DFT results

SrAgP (P63/mmc), Sr 3d XPS peak, reference: strontium, in space group 225 | r2SCAN | EB measured from E_VBM 133.92 eV | core-level shift (CLS) -0.28 eV | initial-state core-level shift -0.95 eV | core-level shift due to final-state effects 0.67 eV
orthorhombic YVO3, Y 3d5/2 XPS peak | HSE06 | EB measured from E_VBM 155.31 eV
Ta2VO6 (P42/mnm), O 1s XPS peak, reference: IrO2, in space group 136 | r2SCAN | EB measured from E_VBM 530.96 eV | core-level shift (CLS) 0.96 eV | initial-state core-level shift -0.25 eV | core-level shift due to final-state effects 1.22 eV
NbVO5 (Pnma), O 1s XPS peak, reference: IrO2, in space group 136 | r2SCAN | EB measured from E_VBM 527.87 eV | core-level shift (CLS) -2.13 eV | initial-state core-level shift -3.19 eV | core-level shift due to final-state effects 1.06 eV